{"compound": "K2CaCdSb2", "space_group": "P-4m2", "method": "PET-MAD-S 1.6 (machine-learned potential)", "ΔH_f [eV per atom]": -0.81}
{"compound": "Hf₂Si₂TeSe", "space_group": "P4mm", "method": "r²SCAN+rVV10", "ΔH_f [eV per atom]": -0.96}
{"compound": "RbLiPbI4", "space_group": "P21/m", "method": "r²SCAN+rVV10", "ΔH_f [eV per atom]": -1.17}
{"compound": "CsNiS", "space_group": "C2/m", "method": "r²SCAN+rVV10", "ΔH_f [eV per atom]": -0.83}
{"compound": "ordered Zr₀.₇₅Ti₀.₂₅O₂", "space_group": "Pmm2", "method": "r2SCAN meta-GGA", "ΔH_f [eV per atom]": -3.62}
{"compound": "ordered Sr₁.₅Ca₀.₅Zn", "space_group": "P4/mmm", "method": "r2SCAN meta-GGA", "ΔH_f [eV per atom]": -0.11}
{"compound": "EuRu₄B₄", "space_group": "I4₁/acd", "method": "r2SCAN meta-GGA", "ΔH_f [eV per atom]": -0.40}
{"compound": "HfRuNiAl", "space_group": "F4̄3m", "method": "SCAN", "ΔH_f [eV per atom]": -0.77}
{"compound": "SrP", "space_group": "P6₃/mmc", "system": "starting prototype: wurtzite", "method": "PET-OMAD-S (machine-learned potential)", "ΔH_f [eV per atom]": -0.43}
{"compound": "ordered Ba₀.₆₂₅Sr₀.₁₂₅Ca₀.₂₅", "space_group": "Pmc2₁", "method": "r2SCAN meta-GGA", "ΔH_f [eV per atom]": -0.02}
{"compound": "Fe₅Ga₄Si", "space_group": "P4/mmm", "method": "DFT (PBEsol)", "ΔH_f [eV per atom]": -0.24}
{"compound": "Ce₆TaO₁₂", "space_group": "R3̄", "method": "r²SCAN+U", "ΔH_f [eV per atom]": -3.79}
{"compound": "Ba₂La₂S₅", "space_group": "Ima2", "method": "PET-OMAD-S (machine-learned potential)", "ΔH_f [eV per atom]": -1.95}
{"compound": "ordered Si₀.₅Ge₀.₅O₂", "space_group": "P2₁", "method": "SevenNet-0 (machine-learned potential)", "ΔH_f [eV per atom]": -2.25}
{"compound": "MgCo₃B₂", "space_group": "P6/mmm", "method": "r2SCAN meta-GGA", "ΔH_f [eV per atom]": -0.18}
{"compound": "CaGd₂O₄", "space_group": "Pnma", "method": "r2SCAN meta-GGA", "ΔH_f [eV per atom]": -3.50}
{"compound": "Mg₃Sb₂", "space_group": "P3̄m1", "experiment": "formation enthalpy = -313 kJ/mol (trigonal, 298 K)", "method": "HSE06 hybrid DFT", "ΔH_f [eV per atom]": -0.48}
{"compound": "Ca₂HfPt₄Ga₃", "space_group": "P4̄m2", "method": "r2SCAN meta-GGA", "ΔH_f [eV per atom]": -0.97}
{"compound": "Li3PO4", "space_group": "P-3m1", "experiment": "Li3PO4 (phase not stated): formation enthalpy = -2095.8 kJ/mol (298.15 K)", "method": "rVV10", "ΔH_f [eV per atom]": -2.51}
{"compound": "MnAsO₃", "space_group": "Pnma", "method": "r²SCAN+U", "ΔH_f [eV per atom]": -1.65}
{"compound": "CeIr₂", "space_group": "Fd3̄m", "method": "DFT (PBE)", "ΔH_f [eV per atom]": -0.77}
{"compound": "NiPt5As", "space_group": "P4/mmm", "method": "r2SCAN meta-GGA", "ΔH_f [eV per atom]": -0.14}
{"compound": "ilmenite CoTiO₃", "experiment": "formation enthalpy = -2.528 eV/atom (298 K)", "method": "r2SCAN meta-GGA", "ΔH_f [eV per atom]": -2.47}
{"compound": "K₃NbO₄", "space_group": "I4̄2m", "method": "DFT (PBEsol)", "ΔH_f [eV per atom]": -2.24}
{"compound": "V₃AsN", "space_group": "Cmcm", "method": "DFT (PBEsol)", "ΔH_f [eV per atom]": -0.88}
{"compound": "Ca3Os4Si4", "space_group": "I4/mmm", "method": "r2SCAN meta-GGA", "ΔH_f [eV per atom]": -0.56}
{"compound": "MoRu₃B₈", "space_group": "Pmm2", "method": "r2SCAN meta-GGA", "ΔH_f [eV per atom]": -0.34}
{"compound": "ordered Mg₀.₅Cd₀.₅S", "space_group": "R3m", "method": "PBEsol+D3(BJ)", "ΔH_f [eV per atom]": -1.10}
{"compound": "Cr₂SnSe₅", "space_group": "C2/m", "method": "r²SCAN+rVV10", "ΔH_f [eV per atom]": -0.68}
{"compound": "Ba(N₃)Cl", "space_group": "P2₁/m", "method": "r2SCAN meta-GGA", "ΔH_f [eV per atom]": -1.08}
{"compound": "Cs2Ti2O5", "space_group": "C2/m", "method": "r2SCAN meta-GGA", "ΔH_f [eV per atom]": -2.91}
{"compound": "C10H9Br4N3Pt", "space_group": "P21/m", "method": "r²SCAN+rVV10", "ΔH_f [eV per atom]": -0.12}